First-principles data

* ordered Si$_{0.5}$Ge$_{0.5}$ in No. 4, uniaxial strain ∥ [100]: -1%: GLLB-SC calculated band gap E$_{g}$ 1.37 eV [lab value: Si0.5Ge0.5 (alloy, amorphous): optical gap = 1.45 eV (film, hydrogenated a-Si,Ge:H, about 50 at.% Ge, glow discharge, Tauc plot)]
* ZrTi3N4O2 in Amm2: HSE06 calculated band gap E$_{g}$ 1.83 eV
* ordered Rb$_{0.5}$K$_{1.5}$NaAs in No. 156: N12-SX calculated band gap E$_{g}$ 0.67 eV
* B$_{2}$AsP in No. 115: HSE06 calculated band gap E$_{g}$ 1.80 eV
* HgCd$_{4}$Cl$_{8}$ in No. 12: HSE06 calculated band gap E$_{g}$ 2.19 eV
* CaCuSF in No. 129: r²SCAN calculated band gap E$_{g}$ 2.09 eV
* In$_{2}$Te$_{3}$ in No. 9: HSE06 calculated band gap E$_{g}$ 1.21 eV [lab value: In2Te3 (α, F-43m): band gap = 1.1 eV (298 K)]
* Y$_{2}$O in No. 70: HSE12 calculated band gap E$_{g}$ 0.00 eV
* karrooite (MgTi$_{2}$O$_{5}$), structure relaxed at the r²SCAN level: an optimally tuned hybrid calculated band gap E$_{g}$ 5.01 eV [lab value: band gap = 3.4 eV (pseudobrookite)]
* Sm3AgN in #74: HSE06 (remark: 4f levels left out) calculated band gap E$_{g}$ 0.00 eV
* CaFe$_{2}$AsN in No. 63: HSE06 calculated band gap E$_{g}$ 0.00 eV
* TaMo$_{3}$CN$_{3}$ in No. 156: PBEsol calculated band gap E$_{g}$ 0.00 eV